r2SCAN gives K4Mo2O6S2·3H2O (C2/c) a depth of the self-trapped electron's level of 1.80 eV, an electron self-trapping energy of 0.81 eV and a depth of the level of an electron self-trapped on Mo of 1.80 eV.